MgCo2Al3 (space group P4/mmm) by DFT-PBEsol -> unit cell volume (Z = 1) 82.13 Å³